DFT results

crystal & space group & method & cell volume V (4 atoms) [Å³] \\
\hline
tetragonal V$_{3}$Cr & P4/mmm, No. 123 & MACE-MPA-0 (machine-learned potential) & 51.27 \\